Computed values

When InTiO3 (P63/mcm) is calculated with r2SCAN+U, the magnetic moment is 0.00 μB per formula unit. When bismuth metasilicate (Cmc2₁) is calculated with r2SCAN meta-GGA, the total magnetic moment is 0.00 μB per formula unit. We ran r2SCAN+rVV10 on L21 Ni₂ZrGa and found that its magnetic moment is 0.00 μB per formula unit. When Cs2AsTe3 (P21/c) is calculated with r2SCAN+rVV10, the net magnetic moment is 0.00 μB/formula unit. We ran r2SCAN+U+rVV10 on Sn₂VO₆ (P2₁) and found that its total spin moment per formula unit is 0.00 μB. When BaGa(PO4)2 (C2/m) is calculated with r2SCAN meta-GGA, the net magnetic moment is 1.00 μB per formula unit. We ran r2SCAN+rVV10 on Eu₂IF₃ (P4/nmm) (remark: the magnetic order is undecided) and found that its total magnetic moment is 14.00 μB per formula unit. When cesium copper trichloride (C2/c) is calculated with r2SCAN+U+rVV10, the total spin moment is 0.00 μB per formula unit. We ran r2SCAN+rVV10 on InNbF₈ (P2/c) and found that its magnetic moment is 0.00 μB per formula unit. When MnAs₂O₄ (P4₂/mbc) is calculated with HSEsol, the net magnetic moment per formula unit is 0.00 μB. When Ni₂MnIn (Fm3̄m) is calculated with r2SCAN meta-GGA, the total magnetic moment is 4.8 μB per formula unit. When Rh5AgSn2 (Pbam) is calculated with r2SCAN meta-GGA, the net magnetic moment per formula unit is 0.00 μB. We ran r2SCAN+U on SrV₃O₇ (Pmmn) and found that its net magnetic moment is 0.00 μB/formula unit. We ran BLYP+SOC on L12 TiCo₃ and found that its net magnetic moment is 2.64 μB per formula unit. We ran DFT (PBEsol) on InScMn₂O₆ (P3̄m1) (remark: another spin order may be lower) and found that its magnetic moment is 7.38 μB per formula unit. We ran r2SCANh on HFeO₂ (P1̄) and found that its magnetic moment is 0.00 μB/formula unit.